DFT (r2SCAN) predicts that CsRb₃Bi₂O₅ (Cm, monoclinic) has a cell volume of 563.6 Å³ and a number of atoms in the cell of 22.

DFT (r2SCAN) predicts that BeGaAlTe₄ (I4̄, tetragonal) has a cell volume (Z = 2) of 406.9 Å³ and a volume per atom of 29.06 Å³.

MACE-MPA-0 (machine-learned potential) predicts that MoGa2SbO8 (Cmmm) (remark: not the ground state) has a cell volume (Z = 2) of 269.1 Å³.

DFT (r2SCAN) gives V5B6 (Cmmm) a cell volume (Z = 2) of 189.6 Å³.

DFT-PBEsol gives cotunnite (plumbous chloride) a cell volume (Z = 4) of 306.4 Å³.

optPBE-vdW predicts that Li2IrCl6 (R-3) has a cell volume (hexagonal axes) of 577.0 Å³, a number of atoms in the cell of 27 and a volume per atom of 21.37 Å³.

EAM (force field) predicts that Ti₅Co₃Al₂ (P4/mmm, tetragonal) (remark: doubtful: it relaxed to a cell whose proportions differ from the given one's by over 8%) has a cell volume (Z = 1) of 154.5 Å³.

PET-OMAD-S (machine-learned potential) gives NbSiC2 (R3m) a cell volume (hexagonal axes) of 146.0 Å³ and a number of atoms in the cell of 12.

DFT-PBEsol predicts that 2H-gallium monoarsenide has a cell volume of 90.77 Å³ and a number of formula units Z of 2.

DFT (r2SCAN) predicts that Fr₂CuBr₅ (P4/mmm, tetragonal) has a cell volume (8 atoms) of 309.6 Å³ and a volume per atom of 38.69 Å³.

DFT-PBEsol predicts that LaPt₄Al₃ (R3̄m, rhombohedral) has a cell volume (hexagonal axes, Z = 3) of 417.3 Å³.

DFT (r2SCAN) gives CsCaCuC4 (I-4m2) a cell volume of 345.4 Å³ and a number of formula units Z of 2.

DFT (r2SCAN) gives Pb6SeS2Te3 (P31m) a cell volume (Z = 1) of 473.0 Å³ and a volume per atom of 39.42 Å³.

DFT-PBE predicts that MnFePt₂ (Pmmm, orthorhombic) has a cell volume (Z = 1) of 56.93 Å³.

MACE-MPA-0 (machine-learned potential) predicts that SiGe (Imm2, orthorhombic) has a cell volume of 260.6 Å³, a number of formula units Z of 6 and a volume per atom of 21.72 Å³.

DFT (r2SCAN) gives CdZnGeSe₄ (I4̄, tetragonal) a cell volume (14 atoms) of 358.1 Å³ and a volume per atom of 25.58 Å³.